ScHfNiIr5 [P4/mmm] was studied in DFT (r2SCAN), where its cell volume equals 118.3 Å³, its number of atoms in the cell equals 8 and its volume per atom equals 14.79 Å³.
rhombohedral Ge5S2Se3 [R-3m] was studied in DFT-LDA, where its cell volume (hexagonal axes) equals 600.1 Å³ and its number of formula units Z equals 3.
Within rev-vdW-DF2, monoclinic Ag2BaSiTe3Se [Cm] is found to have a cell volume of 497.9 Å³ and a number of formula units Z of 2.
tetragonal Cu2SrO2 [I41/amd] was studied in DFT (r2SCAN), where its cell volume equals 293.2 Å³ and its number of atoms in the cell equals 20.